Simulation summary

With GGA-PBEsol, we obtain for B1 lead sulfide (started as Pmmn) a lattice thermal conductivity across the c axis at 300 K of 2.062 W/(m K) and a lattice thermal conductivity along the c axis at 300 K of 2.117 W/(m K). As measured, it has a thermal conductivity of 2.9 W/(m K) and a thermal conductivity of 2.3 W/(m K) (300 K).